Computed values

Compound & Symmetry & Case & Functional & Remark & Result \\
\hline
TiSe$_3$ (titanium triselenide) & P2$_1$/m, No. 11 & (001) face, terminated by 2 Se over Ti, from the bulk band edges & hybrid DFT (HSE06) & - & surface ionization potential (IP) 5.20 eV \\
CdZn$_7$Se$_8$ & F$\bar{4}$3m, No. 216 & N$_{Se}$, 16e (0.87, 0.87, 0.87) & r²SCAN with HSE06 band edges & - & (0/-) CTL above the VBM 0.12 eV; (0/-) CTL below the CBM 2.09 eV \\
La$_4$Cu$_2$N & I4/mmm, No. 139 & - & DFT (r2SCAN) & - & N 2p PDOS per atom integrated over occupied states 3.9; centroid of the occupied N 2p PDOS (E$_F$ = 0) -2.88 eV \\
Ga$_7$P$_2$As$_3$Sb$_2$ & R3m, No. 160 & - & DFT (r2SCAN) & - & formation energy per atom -0.36 eV per atom \\
B$_5$Bi$_2$As$_2$Sb & R3m, No. 160 & - & DFT (LDA) & - & CBM effective mass 0.30 m0 \\
Cu6Ga2BiSb & P-6m2 & - & DFT (PBEsol) & doubtful & DOS within ~0.2 eV of E$_F$ 0.419 states/eV per atom \\
WTeSe & C2/m, No. 12 & - & r²SCAN+rVV10 & - & RMS atomic displacement (Se, a axis, 298 K) 0.090 Å; u$_{rms}$(Se) along b at 298 K 0.078 Å; rms displacement of Se along c at 298 K 0.085 Å \\
CoTeCl & P21/m & - & SCAN & - & CBM effective mass 0.85 m0 \\